## hcp Cu
SevenNet-l3i5 (machine-learned potential) results
conventional cell volume (2 atoms): 23.57 Å³